YRuAl11 (C2/m)
functional: r²SCAN
Y 4d projected DOS at the Fermi level (states/eV per Y atom): 0.57
Ru 4d projected DOS at the Fermi level (states/eV per Ru atom): 0.49
Al 3p projected DOS at the Fermi level (states/eV per Al atom): 0.21